DFT results

compound  space group  theory  remark  result
Y3CoSn2  No. 62  DFT (r2SCAN)  -  total magnetic moment per formula unit 0.35 μB
Bi2Sn5Te6Se2  No. 164  r2SCAN+rVV10  -  net magnetic moment 0.00 μB/formula unit
NaSr5Ca2MnMo7O32  No. 3  r2SCAN+rVV10  -  net moment 0.00 μB/formula unit
La8Si5Sb  No. 82  DFT (r2SCAN)  -  net moment per formula unit 0.00 μB
Sr2VO3  No. 12  DFT (r2SCAN)  doubtful; another spin order may be lower  total magnetic moment 2.00 μB per formula unit
La3NiO6  P2/m  r2SCAN+U  the magnetic order is undecided  M_tot 1.0 μB per formula unit
TaFeIr2  No. 119  DFT (PBEsol)  not the ground state  magnetic moment 0.70 μB/formula unit
Y2ThSiON4  No. 140  HSEsol  -  magnetic moment 0.00 μB per formula unit